DFT results

## LaPt$_2$Ge [Pnma]
r2SCAN results
Ge quadrupolar coupling constant C$_Q$ (absolute value): 29.0 MHz
highest nuclear quadrupole resonance frequency of germanium: 4.75 MHz

## CaSbAsO$_6$ [P$\bar{3}$1c]
r2SCAN results
Sb quadrupolar coupling constant C$_Q$ (absolute value): 77.0 MHz
highest nuclear quadrupole resonance frequency of antimony: 23.1 MHz
electric field gradient V$_{zz}$ at As: 1.26 ×10²¹ V/m²
asymmetry parameter η of the As EFG tensor: 0.00
As quadrupolar coupling constant C$_Q$ (absolute value): 9.44 MHz
highest nuclear quadrupole resonance frequency of arsenic: 4.72 MHz

## HfNbMn [I4mm]
r2SCAN results
Nb quadrupolar coupling constant C$_Q$ (absolute value): 36.2 MHz
highest nuclear quadrupole resonance frequency of niobium: 6.03 MHz
electric field gradient V$_{zz}$ at Mn: -0.49 ×10²¹ V/m²
asymmetry parameter η of the Mn EFG tensor: 0.00
Mn quadrupolar coupling constant C$_Q$ (absolute value): 3.92 MHz
highest nuclear quadrupole resonance frequency of manganese: 1.18 MHz

## CsRu2As2 [I4/mmm]
r2SCAN results
Ru quadrupolar coupling constant C$_Q$ (absolute value): 39.7 MHz
highest nuclear quadrupole resonance frequency of ruthenium: 11.9 MHz
electric field gradient V$_{zz}$ at As: -5.07 ×10²¹ V/m²
asymmetry parameter η of the As EFG tensor: 0.00
As quadrupolar coupling constant C$_Q$ (absolute value): 38.2 MHz
highest nuclear quadrupole resonance frequency of arsenic: 19.1 MHz

## GdCrSeO$_6$ [P$\bar{3}$1c]
r²SCAN+U results
O quadrupolar coupling constant C$_Q$ (absolute value): 8.42 MHz
highest nuclear quadrupole resonance frequency of oxygen: 2.43 MHz

## KSb$_4$F$_{13}$ [I4/m]
r²SCAN+rVV10 results
Sb quadrupolar coupling constant C$_Q$ (absolute value): 488 MHz
highest nuclear quadrupole resonance frequency of antimony: 146 MHz

## CaScSe$_2$ [P4/nmm]
r2SCAN results
Sc quadrupolar coupling constant C$_Q$ (absolute value): 9.68 MHz
highest nuclear quadrupole resonance frequency of scandium: 2.08 MHz

## Cu$_6$ScO$_8$ [Fm$\bar{3}$m]
r2SCAN results
Sc quadrupolar coupling constant C$_Q$ (absolute value): 2.96 MHz
highest nuclear quadrupole resonance frequency of scandium: 0.635 MHz
electric field gradient V$_{zz}$ at O: -10.5 ×10²¹ V/m²
asymmetry parameter η of the O EFG tensor: 0.17
O quadrupolar coupling constant C$_Q$ (absolute value): 6.47 MHz
highest nuclear quadrupole resonance frequency of oxygen: 1.93 MHz